- KScTe4 (P4/nbm): Meep, on r2SCAN with the gap of HSE06 efficiency of a flat lens's zone at 365 nm 12.2 %